DFT results

Formula	Symmetry	Theory	Reflectance at 633 nm [%]	Contrast of the reflectance between polarisations at 633 nm [points]
YHf2B6	P6/mmm	DFT (r2SCAN)	44	6